DFT results

crystal, symmetry, case, functional, remark, result, observed
LiMo₈O₄₄P₈, "P1̄, #2", -, r2SCAN+U, -, D_calc 3.47 g/cc; energy above the convex hull of competing phases 13 meV per atom, -
amorphous Se₆₈As₂₇Ge₅, -, -, r2SCAN+rVV10, a learned potential made the glass, material density 4.31 g/cc, -
BaLaFeNbO6, I-4, -, r2SCAN+U, -, D_calc 6.44 g/cc, -
Ca₂Li₂O₁₀Ta₃, "I4/mmm, #139", -, r2SCAN, -, D_calc 6.48 g/cc; energy above the convex hull of competing phases 58 meV per atom; atomization energy per atom 6.54 eV/atom; total DOS at the Fermi energy 0.15 per eV per atom, -
O₇P₃, "Cc, #9", -, r2SCAN+rVV10, -, D_calc 2.65 g/cc; energy above the convex hull of competing phases 32 meV per atom; atomization energy per atom 5.15 eV/atom, -
ordered Mg₀.₂₅Cd₀.₂₅Hg₀.₅Se, "R3m, #160", "R3m configuration, 30% heteroatomic pairs", HSE06, -, D_calc 6.202 g/cc; mean nearest-neighbour distance 2.634 Å; lattice constant a 4.330 Å; c-axis lattice parameter 84.46 Å, -
Cl₆IN, "P4̄2₁m, #113", -, HSE06+D3, -, D_calc 2.392 g/cc; mean nearest-neighbour distance 2.060 Å; lattice constant a 9.671 Å; c-axis lattice parameter 5.250 Å; N-site bond length averaged over the 4 nearest neighbours 1.775 Å, -
AcHg₂O, "P4/nmm, #129", -, r2SCAN, -, D_calc 11.18 g/cc; energy above the convex hull of competing phases 38 meV per atom; atomization energy per atom 3.54 eV/atom; total DOS at the Fermi energy 0.30 per eV per atom, -
CoO(OH), P63mc, no spin, r2SCAN+rVV10, -, D_calc 5.02 g/cc; atomization energy per atom 4.54 eV/atom, "CoO(OH) (NaHF2 type, R-3m): density 4.92 g/cm³ (X-ray density, X-ray powder diffraction)"
Mn2CoAs3, P-3m1, -, r2SCAN, -, D_calc 6.75 g/cc; energy above the convex hull of competing phases 5 meV per atom; atomization energy per atom 3.67 eV/atom; total DOS at the Fermi energy 0.33 per eV per atom, -
S₂Sb₂Te, "R3̄m, #166", -, r2SCAN+rVV10, -, D_calc 5.35 g/cc; energy above the convex hull of competing phases 110 meV per atom; atomization energy per atom 2.97 eV/atom, -
amorphous Co₆₆Ta₁₇B₁₁Ga₆, -, -, r2SCAN, a learned potential made the glass, material density 10.771 g/cc; average coordination number Z 12.195; average distance between bonded atoms 2.535 Å; E_form -0.013 eV/atom, -